Calculated properties

compound; space group; system; functional; calculated band gap [eV]
CoRu2; P-3m1; -; r2SCAN; 0.0
Rh2AlGa; P-3m1; 3 + 3 superlattice; PBEsol+DMFT; 0.0
Sr3Pt2Sn3; Cmcm; -; r2SCAN; 0.0
AlGa4BAs6; P3m1; -; GW (G0W0@HSE06); 0.9
Ca3GaBi3; Pnma; -; r2SCAN+rVV10; 0.0
ordered Hf0.75Ti0.25O2; R-3m; -; TM; 2.1
Mo2NbAgTe6; P63/mcm; -; HSE06; 0.9
KH4WNS4; I-4; -; evGW0@r2SCAN; 4.2
Zn2CuAg; Pmm2; -; BEEF-vdW; 0.0
AcP3N6; Ibam; -; HSE06; 2.8
AgFr2AsBr6; Fm-3m; -; r2SCAN+rVV10; 0.9
RbCsS; P42/mmc; -; r2SCAN+rVV10; 2.0
HfPd2Zn; P4/mmm; -; r2SCAN; 0.0
GaCsH3; P-1; -; HSE06; 4.1
Sn4Mg2Sr; C2/c; -; r2SCAN; 0.0
Sn3Ba7N2; Cmmm; -; r2SCAN; 0.0